First-principles data

- CsNaBr<sub>2</sub> [P4/nmm]: r2SCAN+rVV10 cell volume V 295.9 Å³, number of formula units Z 2
- HfZrCl<sub>4</sub>Br<sub>4</sub> [P2]: BEEF-vdW unit cell volume 338.6 Å³, number of formula units Z 1
- CsRb<sub>2</sub>ZnH<sub>5</sub> [I4/mcm]: DFT (r2SCAN) volume of the conventional unit cell (Z = 4) 749.5 Å³
- Na5CrBr8 [Cmmm]: r2SCAN+U+rVV10 cell volume (Z = 2) 779.0 Å³
- Sc<sub>4</sub>Pd<sub>2</sub>HgIn [C2/m]: DFT (r2SCAN) unit cell volume (Z = 2) 319.5 Å³
- NbRh [P4/mmm]: DFT (r2SCAN) unit cell volume 31.27 Å³, number of formula units Z 1
- BiTaO4 [C2/c]: DFT (r2SCAN) cell volume V 316.8 Å³, number of atoms in the cell 24
- La<sub>2</sub>BiO<sub>2</sub> [I4/mmm]: DFT (r2SCAN) volume of the conventional unit cell 236.7 Å³, number of atoms in the cell 10